DFT results

Formula  Symmetry  Case  Theory  Result
Mo1 Ni2 Rh1  Pnma  -  r²SCAN  Mo-site V_zz 2.79 ×10²¹ V/m²; EFG asymmetry (Mo) 0.05; magnitude of C_Q(Mo) 1.48 MHz; highest NQR transition frequency for Mo 0.445 MHz; Rh-site V_zz 1.90 ×10²¹ V/m²; EFG asymmetry (Rh) 0.96
P2 Se12 Sr4 Y2  P21  -  r²SCAN  V/N 31 A^3/atom
Ba1 Ge2 Pt5 (103) surface  Immm  -  r²SCAN  E_surf 0.9 J/m^2
La2AsSb  R-3m  Sn substituting for Sb, 1 in 7  r²SCAN  density of states N(E) averaged over approximately E_F ± 0.4 eV 0.300 states/eV per atom